{"compound": "ordered SrS0.5Se0.5", "space_group": "P4/mmm, #123", "method": "r²SCAN", "cell volume V [Å³]": 117.2, "number of atoms in the cell": 4, "volume per atom [Å³]": 29.31}
{"compound": "InSi", "space_group": "Cmc21, #36", "method": "r²SCAN", "unit-cell volume [Å³]": 2296, "number of formula units Z": 48}
{"compound": "rock-salt BaSe", "method": "r²SCAN", "volume of the unit cell (8 atoms) [Å³]": 293.5, "volume per atom [Å³]": 36.68}
{"compound": "Ag4Se", "space_group": "I4/m, #87", "method": "r²SCAN+rVV10", "conventional cell volume [Å³]": 179.4, "number of formula units Z": 2, "volume per atom [Å³]": 17.94}
{"compound": "WC-type CrC", "method": "r²SCAN", "volume of the conventional unit cell (Z = 1) [Å³]": 16.36}
{"compound": "SrZn4", "space_group": "I4/mmm, #139", "method": "r²SCAN", "unit-cell volume [Å³]": 200.4, "number of formula units Z": 2, "volume per atom [Å³]": 20.04}
{"compound": "Mg3Ir2Ag", "space_group": "P4/mmm, #123", "method": "GGA-PBEsol", "volume of the conventional unit cell [Å³]": 93.13, "number of atoms in the cell": 6}
{"compound": "Sc3VN4", "space_group": "Cmmm, #65", "method": "GGA-PBEsol", "volume of the conventional unit cell (Z = 2) [Å³]": 164.7}
{"compound": "NaAlP2S6", "space_group": "C2", "method": "HSE06+D3", "cell volume [Å³]": 420.8, "number of atoms in the cell": 20}
{"compound": "Zn2GeSiAs4", "space_group": "I-4, #82", "method": "r²SCANh", "cell volume [Å³]": 350.2, "number of formula units Z": 2}
{"compound": "IrSBr", "space_group": "Pmmn, #59", "method": "rVV10", "unit-cell volume [Å³]": 135.4, "number of formula units Z": 2}
{"compound": "YInCu2Te4", "space_group": "P2/m, #10", "method": "optPBE-vdW", "volume of the conventional unit cell [Å³]": 231.5, "number of formula units Z": 1, "volume per atom [Å³]": 28.93}
{"compound": "YSc3AlN5", "space_group": "R3m, #160", "method": "r²SCAN", "cell volume V (hexagonal axes, 30 atoms) [Å³]": 341.7}
{"compound": "MgHg2Zn2O5", "space_group": "C2/m", "method": "AM05", "unit-cell volume (20 atoms) [Å³]": 231.1}
{"compound": "Ru2Be2Ga", "space_group": "I4/mmm, #139", "method": "r²SCAN", "unit-cell volume [Å³]": 113.8, "number of formula units Z": 2}
{"compound": "ZnAl2Se4", "space_group": "I-42m, #121", "method": "r²SCAN", "conventional cell volume [Å³]": 335.6, "number of atoms in the cell": 14, "volume per atom [Å³]": 23.97}
{"compound": "V2Nb2Ge3", "space_group": "R-3m, #166", "method": "MACE-MPA-0 (machine-learned potential)", "volume of the unit cell (hexagonal axes, 21 atoms) [Å³]": 354.1}
{"compound": "PdCo", "space_group": "R-3m, #166", "method": "PET-OMat-S (machine-learned potential)", "volume of the conventional unit cell (hexagonal axes) [Å³]": 80.17, "number of formula units Z": 3}
{"compound": "VMoO2", "space_group": "R-3m, #166", "method": "r²SCAN", "conventional cell volume (hexagonal axes, Z = 3) [Å³]": 127.4, "volume per atom [Å³]": 10.61}
{"compound": "Zr5O2N5", "space_group": "C2/m", "method": "r²SCAN", "unit cell volume (Z = 2) [Å³]": 287.3}
{"compound": "Co2ZnAl4", "space_group": "C2/m, #12", "method": "r²SCAN", "conventional cell volume [Å³]": 193.3, "number of formula units Z": 2}
{"compound": "YNi2Si2", "space_group": "I4/mmm", "method": "HSE12s", "unit cell volume (10 atoms) [Å³]": 146.9}
{"compound": "Sc2CN", "space_group": "P4/mmm, #123", "method": "MACE-MPA-0 (machine-learned potential)", "conventional cell volume (Z = 1) [Å³]": 49.38}
{"compound": "SrLa2TaO6", "space_group": "R-3", "method": "GGA-PBEsol", "conventional cell volume (hexagonal axes) [Å³]": 454.0, "number of atoms in the cell": 30}